Crystal, Space group, System, Theory, Cutoff frequency for 50% of the phonon heat transport in 100 nm grains [cm-1], Cutoff frequency for 90% of the phonon heat transport in 100 nm grains [cm-1]
orthorhombic RbAlSe2, Fddd, 300 K, r2SCAN+rVV10, 107, 396
trigonal Ca3TeSe2, P-3m1, 600 K, r2SCAN+rVV10, 75, 136
Ca3VN3, Cmcm, at 600 K, r²SCAN, 108, 283
trigonal palladium(II) metaarsenate (PdAs2O6), P-31m, 600 K, r²SCAN, 107, 362
rhombohedral CdAlSbTe, R3m, 600 K, r2SCAN+rVV10, 55, 98
rhombohedral nickel(II) carbonate (NiCO3), R-3c, 600 K, r2SCAN+U, 135, 270
rhombohedral Cu3TaTeSe3, R3m, 300 K, r²SCAN, 39, 67
monoclinic Zn2Al2S5, P21, 600 K, r²SCAN, 50, 98
K2NiF4-type Ca2SiO4, I4/mmm, at 600 K, r²SCAN, 164, 529
trigonal GaSiTe3, P-31m, 300 K, r2SCAN+rVV10, 36, 86
orthorhombic YSi3N5, P212121, 300 K, r²SCAN, 98, 444
InCrF4, C2/c, at 300 K, r2SCAN+U, 254, 412
rhombohedral LiMoO2, R-3m, 600 K, r2SCAN+U, 132, 475
monoclinic GdMoN3, C2/c, 600 K, r²SCAN, 60, 277
cubic AuAl5S8, F-43m, 600 K, r²SCAN, 133, 245
orthorhombic SrCa2S3, Immm, 300 K, r²SCAN, 106, 190